Calculations on Mo5Ag3Ni2 in Cm (at 10 GPa) with r2SCAN+rVV10 yield a mean density of states in a window of roughly ±0.2 eV centred on E<sub>F</sub> of 0.669 states/eV per atom.
Calculations on trigonal Rh<sub>5</sub>Cu in No. 164 with DFT-r2SCAN yield a mean density of states in a window of roughly ±0.2 eV centred on E<sub>F</sub> of 1.126 states/eV per atom.
Calculations on the hexagonal ZrPo(10-10) surface in No. 194 (t<sub>film</sub> = 16.3 Å) with r2SCAN+SOC yield a mean density of states in a window of roughly ±0.2 eV centred on E<sub>F</sub> of 0.594 states/eV per atom.
Calculations on TiTaRu3Al3 in Pmm2 with SCAN yield a mean density of states in a window of roughly ±0.2 eV centred on E<sub>F</sub> of 0.621 states/eV per atom.
Calculations on cubic PuRh<sub>3</sub> in No. 221 (ε<sub>biax</sub> = +3.6% in the (111) plane) with r2SCAN+SOC yield a mean density of states in a window of roughly ±0.2 eV centred on E<sub>F</sub> of 2.686 states/eV per atom, a Fermi velocity averaged over the Fermi surface of 1.138 10⁵ m/s, an energy difference ΔE with respect to the unstrained lattice of 35.27 meV/atom and a mean in-plane normal stress in the tension-positive convention of 9.213 GPa.
With WC, we obtain for tetragonal Nb<sub>3</sub>Ru<sub>4</sub>Mo in No. 123 (cell parameters taken from Nb<sub>3</sub>W<sub>4</sub>Mo) a mean density of states in a window of roughly ±0.2 eV centred on E<sub>F</sub> of 1.619 states/eV per atom.
With DFT-PBEsol, we obtain for the CuAl2-type dichromium boride(100) surface (t<sub>film</sub> = 5.1 Å) a mean density of states in a window of roughly ±0.2 eV centred on E<sub>F</sub> of 0.810 states/eV per atom, a DOS spin polarization near E<sub>F</sub> of 27.45 % and a largest local magnetic moment (spin contribution) of 1.459 Bohr magnetons.
Calculations on tetragonal PdNi<sub>2</sub>Tl in No. 123 with HSE03 yield a mean density of states in a window of roughly ±0.2 eV centred on E<sub>F</sub> of 0.360 states/eV per atom, a DOS spin polarization near E<sub>F</sub> of -20.95 % and a largest local magnetic moment (spin contribution) of 0.920 Bohr magnetons.
Calculations on orthorhombic ruthenium monosilicide (RuSi) in No. 63 with DFT-PBEsol yield a mean density of states in a window of roughly ±0.2 eV centred on E<sub>F</sub> of 0.798 states/eV per atom, a Fermi velocity averaged over the Fermi surface of 4.152 10⁵ m/s, an intraband plasma frequency ω<sub>p</sub> (isotropic average) of 6.086 eV and a direction-averaged ρλ of 7.774 10⁻¹⁶ Ω m².
Calculations on the rhombohedral Ba<sub>4</sub>Zn<sub>2</sub>In(10-11) surface in No. 166 (t<sub>film</sub> = 14.6 Å) with DFT-PBEsol yield a mean density of states in a window of roughly ±0.2 eV centred on E<sub>F</sub> of 0.976 states/eV per atom.
Calculations on orthorhombic Zr<sub>4</sub>CN in No. 65 (+2% equibiaxial strain in (010), other strain components zero) with optB86b-vdW yield a mean density of states in a window of roughly ±0.2 eV centred on E<sub>F</sub> of 0.635 states/eV per atom, an energy difference ΔE with respect to the unstrained lattice of 15.84 meV/atom and a mean in-plane normal stress in the tension-positive convention of 7.640 GPa.
Calculations on orthorhombic NbCoMo<sub>4</sub> in No. 35 with HISS yield a mean density of states in a window of roughly ±0.2 eV centred on E<sub>F</sub> of 0.463 states/eV per atom.
With DFT-HSE06, we obtain for ScNiCu in Cmcm a mean density of states in a window of roughly ±0.2 eV centred on E<sub>F</sub> of 0.479 states/eV per atom.
Calculations on Ta2Mo2CN in P-3m1 with HSE03+SOC yield a mean density of states in a window of roughly ±0.2 eV centred on E<sub>F</sub> of 0.480 states/eV per atom.
With DFT-r2SCAN, we obtain for hexagonal LaZr<sub>3</sub> in No. 187 a mean density of states in a window of roughly ±0.2 eV centred on E<sub>F</sub> of 1.086 states/eV per atom, a Fermi velocity averaged over the Fermi surface of 2.693 10⁵ m/s, an intraband plasma frequency ω<sub>p</sub> (isotropic average) of 3.532 eV, an ab-plane unscreened plasma frequency of 3.789 eV, an intraband plasma energy for polarisation parallel to the c axis of 2.950 eV and a direction-averaged ρλ of 15.40 10⁻¹⁶ Ω m².
Calculations on trigonal Hf<sub>3</sub>CrAl<sub>2</sub>C<sub>2</sub> in No. 156 with vdW-DF (remark: doubtful: the average over energy may be far from the value at the Fermi level itself, and can even change the other way) yield a mean density of states in a window of roughly ±0.2 eV centred on E<sub>F</sub> of 0.449 states/eV per atom.
With vdW-DF2, we obtain for cubic InSnCu<sub>4</sub> in No. 216 (cell parameters taken from InNbCu<sub>4</sub>) a mean density of states in a window of roughly ±0.2 eV centred on E<sub>F</sub> of 0.213 states/eV per atom.
Calculations on CaLuGaSi in Amm2 with optB86b-vdW yield a mean density of states in a window of roughly ±0.2 eV centred on E<sub>F</sub> of 0.691 states/eV per atom.
Calculations on tetragonal RhNi<sub>5</sub>Cu<sub>4</sub> in No. 123 with DFT-PBEsol yield a mean density of states in a window of roughly ±0.2 eV centred on E<sub>F</sub> of 1.387 states/eV per atom and a largest local magnetic moment (spin contribution) of 0.429 Bohr magnetons.
Calculations on cubic NaAc<sub>2</sub>FeS<sub>6</sub> in No. 225 with DFT-HSE06 yield a mean density of states in a window of roughly ±0.2 eV centred on E<sub>F</sub> of 0.128 states/eV per atom, a DOS spin polarization near E<sub>F</sub> of 0.87 % and a largest local magnetic moment (spin contribution) of 3.148 Bohr magnetons.
With MS2, we obtain for rhombohedral LaHfP<sub>2</sub> in No. 166 (cell parameters taken from SrHfP<sub>2</sub>) a mean density of states in a window of roughly ±0.2 eV centred on E<sub>F</sub> of 0.371 states/eV per atom and a Fermi velocity averaged over the Fermi surface of 6.601 10⁵ m/s.
With DFT-r2SCAN, we obtain for the (010) surface of RhBi2 in P21/c (3.4 Å film) a mean density of states in a window of roughly ±0.2 eV centred on E<sub>F</sub> of 0.847 states/eV per atom.
With mBEEF, we obtain for hexagonal MoCoGe in No. 194 (P = 6 GPa) a mean density of states in a window of roughly ±0.2 eV centred on E<sub>F</sub> of 1.021 states/eV per atom.
With DFT-PBEsol, we obtain for Sr2Mg2Zn2Si3Ge in C2 (on the lattice of Sr2Mg2Au2Si3Ge) a mean density of states in a window of roughly ±0.2 eV centred on E<sub>F</sub> of 0.321 states/eV per atom.
Calculations on BaSrMg2In6 in C222 (-3% biaxial strain in the (001) plane) with DFT-r2SCAN yield a mean density of states in a window of roughly ±0.2 eV centred on E<sub>F</sub> of 0.300 states/eV per atom, an energy difference ΔE with respect to the unstrained lattice of 15.26 meV/atom and a mean in-plane normal stress in the tension-positive convention of -2.985 GPa.
Calculations on the monoclinic ordered Ba<sub>0.5</sub>Sr<sub>1.5</sub>Cu(110) surface in No. 12 (t<sub>film</sub> = 4.2 Å) with DFT-r2SCAN yield a mean density of states in a window of roughly ±0.2 eV centred on E<sub>F</sub> of 0.842 states/eV per atom.
With DFT-PBEsol, we obtain for Co3Ni2AgIn2 in R3m (on the lattice of Pd3Ni2AgIn2) a mean density of states in a window of roughly ±0.2 eV centred on E<sub>F</sub> of 1.470 states/eV per atom, a DOS spin polarization near E<sub>F</sub> of -70.00 % and a largest local magnetic moment (spin contribution) of 1.547 Bohr magnetons.
With DFT-PBEsol, we obtain for Cs2ZnCl3F2 in Amm2 a mean density of states in a window of roughly ±0.2 eV centred on E<sub>F</sub> of 0.894 states/eV per atom.
With vdW-DF, we obtain for hexagonal LaYNi<sub>4</sub>Sn<sub>2</sub> in No. 187 a mean density of states in a window of roughly ±0.2 eV centred on E<sub>F</sub> of 0.725 states/eV per atom.
Calculations on CoRu3Cu4 in P4mm with DFT (LDA) yield a mean density of states in a window of roughly ±0.2 eV centred on E<sub>F</sub> of 0.797 states/eV per atom.
Calculations on hexagonal PtNi<sub>7</sub> in No. 187 (ε<sub>biax</sub> = +2.4% in the (0001) plane) with r2SCAN+rVV10 yield a mean density of states in a window of roughly ±0.2 eV centred on E<sub>F</sub> of 1.418 states/eV per atom, a DOS spin polarization near E<sub>F</sub> of -78.75 % and a largest local magnetic moment (spin contribution) of 0.840 Bohr magnetons.
With rSCAN, we obtain for cubic ScIr<sub>2</sub>Ga in No. 225 a mean density of states in a window of roughly ±0.2 eV centred on E<sub>F</sub> of 0.096 states/eV per atom.